Calculated properties

Task: estimate the r2SCAN+rVV10 result for PbPtH2F8 (C2/m, no. 12).
Answer: EFG Vzz (Pb) -34.1 ×10²¹ V/m², EFG asymmetry parameter η at the Pb site 0.50, EFG Vzz (H) 1.99 ×10²¹ V/m², EFG asymmetry parameter η at the H site 0.03, magnitude of CQ(H) 0.137 MHz and highest H NQR frequency 0.104 MHz

Q: What does DFT-r2SCAN give for Ru5CuAl6 (Immm)?
A: The EFG Vzz (Cu) is -1.77 ×10²¹ V/m², the EFG asymmetry parameter η at the Cu site is 0.77, the magnitude of CQ(Cu) is 9.42 MHz and the highest Cu NQR frequency is 5.16 MHz.

Task: estimate the DFT-r2SCAN result for YIrCuSi2 (I-4m2, no. 119).
Answer: EFG Vzz (Y) -1.55 ×10²¹ V/m², EFG asymmetry parameter η at the Y site 0.00, EFG Vzz (Cu) 2.94 ×10²¹ V/m², EFG asymmetry parameter η at the Cu site 0.00, magnitude of CQ(Cu) 15.7 MHz and highest Cu NQR frequency 7.83 MHz

Q: What does DFT-r2SCAN give for La5Pb3S (P63/mcm, no. 193)?
A: The EFG Vzz (Pb) is 23.3 ×10²¹ V/m², the EFG asymmetry parameter η at the Pb site is 0.18, the EFG Vzz (S) is -0.70 ×10²¹ V/m², the EFG asymmetry parameter η at the S site is 0.00, the magnitude of CQ(S) is 1.17 MHz and the highest S NQR frequency is 0.584 MHz.

Task: estimate the DFT-r2SCAN result for Ca2NiIr3 (R-3m, no. 166).
Answer: EFG Vzz (Ca) -0.78 ×10²¹ V/m², EFG asymmetry parameter η at the Ca site 0.00, magnitude of CQ(Ca) 0.772 MHz and highest Ca NQR frequency 0.165 MHz

Task: estimate the r2SCAN+rVV10 result for C2O2Cl2 (Pbca, no. 61).
Answer: EFG Vzz (C) -3.36 ×10²¹ V/m², EFG asymmetry parameter η at the C site 0.84, EFG Vzz (O) -15.5 ×10²¹ V/m², EFG asymmetry parameter η at the O site 0.42, magnitude of CQ(O) 9.58 MHz and highest O NQR frequency 2.78 MHz

Q: What does DFT-r2SCAN give for TlOsF6 (R-3m, no. 166)?
A: The EFG Vzz (Tl) is 4.09 ×10²¹ V/m², the EFG asymmetry parameter η at the Tl site is 0.00, the EFG Vzz (F) is 12.9 ×10²¹ V/m² and the EFG asymmetry parameter η at the F site is 0.14.

Task: estimate the r2SCAN+rVV10 result for C8H7F3O (P212121, no. 19).
Answer: EFG Vzz (O) -16.2 ×10²¹ V/m², EFG asymmetry parameter η at the O site 0.98, magnitude of CQ(O) 10.0 MHz and highest O NQR frequency 2.65 MHz

Q: What does DFT-r2SCAN give for KTl3(CO3)4 (R32, no. 155)?
A: The EFG Vzz (K) is -2.34 ×10²¹ V/m², the EFG asymmetry parameter η at the K site is 0.00, the magnitude of CQ(K) is 3.41 MHz, the highest K NQR frequency is 1.71 MHz, the EFG Vzz (Tl) is 5.63 ×10²¹ V/m² and the EFG asymmetry parameter η at the Tl site is 0.10.

Q: What does DFT-r2SCAN give for CmZnPO (R-3m, no. 166)?
A: The EFG Vzz (O) is -1.23 ×10²¹ V/m², the EFG asymmetry parameter η at the O site is 0.04, the magnitude of CQ(O) is 0.760 MHz and the highest O NQR frequency is 0.228 MHz.

Q: What does DFT-r2SCAN give for HfNb3Zn8 (P3m1, no. 156)?
A: The EFG Vzz (Hf) is -2.11 ×10²¹ V/m², the EFG asymmetry parameter η at the Hf site is 0.00, the magnitude of CQ(Hf) is 172 MHz and the highest Hf NQR frequency is 36.9 MHz.

Q: What does r2SCAN+rVV10 give for Ce3MnBi5 (P63/mcm, no. 193)?
A: The EFG Vzz (Mn) is 0.42 ×10²¹ V/m², the EFG asymmetry parameter η at the Mn site is 0.00, the magnitude of CQ(Mn) is 3.35 MHz and the highest Mn NQR frequency is 1.00 MHz.

Q: What does DFT-r2SCAN give for BaTaS3 (Pnma, no. 62)?
A: The EFG Vzz (Ba) is 2.46 ×10²¹ V/m², the EFG asymmetry parameter η at the Ba site is 0.79, the magnitude of CQ(Ba) is 14.0 MHz and the highest Ba NQR frequency is 7.70 MHz.

Q: What does r2SCAN+rVV10 give for Cs2Ac2PaSe6 (C2/m, no. 12)?
A: The EFG Vzz (Cs) is -8.29 ×10²¹ V/m², the EFG asymmetry parameter η at the Cs site is 0.19, the magnitude of CQ(Cs) is 0.687 MHz, the highest Cs NQR frequency is 0.147 MHz, the EFG Vzz (Ac) is 14.4 ×10²¹ V/m² and the EFG asymmetry parameter η at the Ac site is 0.02.

Q: What does DFT-r2SCAN give for Cr6CN2 (P-31m, no. 162)?
A: The EFG Vzz (Cr) is -3.87 ×10²¹ V/m², the EFG asymmetry parameter η at the Cr site is 0.02, the magnitude of CQ(Cr) is 14.0 MHz, the highest Cr NQR frequency is 7.01 MHz, the EFG Vzz (C) is 0.21 ×10²¹ V/m² and the EFG asymmetry parameter η at the C site is 0.66.

Task: estimate the DFT-r2SCAN result for KLiMgS2 (C2/m, no. 12).
Answer: EFG Vzz (K) -2.18 ×10²¹ V/m², EFG asymmetry parameter η at the K site 0.12, magnitude of CQ(K) 3.17 MHz, highest K NQR frequency 1.59 MHz, EFG Vzz (Li) 0.026 ×10²¹ V/m² and EFG asymmetry parameter η at the Li site 0.04